monoclinic Ga5AlP2NAs3 (Pm) / PET-MAD-S 1.6 (machine-learned potential) / cell volume V 237.8 Å³ / number of formula units Z 1
In5P2AsSb2 (R3m) / DFT (LDA) / conventional cell volume (hexagonal axes) 866.0 Å³ / number of formula units Z 3
monoclinic Ag2HgGeTe2Se2 (C2) / DFT (r2SCAN) / volume of the conventional unit cell 470.9 Å³ / number of atoms in the cell 16 / volume per atom 29.43 Å³
orthorhombic titania (Pnma) / Buckingham (force field) (remark: doubtful: it relaxed to a cell whose proportions differ from the given one's by over 8%) / unit cell volume (Z = 4) 206.5 Å³